Calculated properties

At the PET-OMAD-S (machine-learned potential) level, maldonite (Au<sub>2</sub>Bi) shows a cell volume of 499.6 Å³ and a number of formula units Z of 8.
According to MACE-MPA-0 (machine-learned potential), Cs2AgMnF6 (Fm-3m) has a cell volume (40 atoms) of 729.4 Å³ and a volume per atom of 18.23 Å³.
According to r2SCAN, NbMoC<sub>2</sub> (P-62m, hexagonal) has a cell volume of 131.3 Å³, a number of formula units Z of 3 and a volume per atom of 10.94 Å³.
According to r2SCAN, La<sub>4</sub>Co<sub>3</sub>Ru (R-3m, rhombohedral) has a cell volume (hexagonal axes) of 1298 Å³ and a number of formula units Z of 6.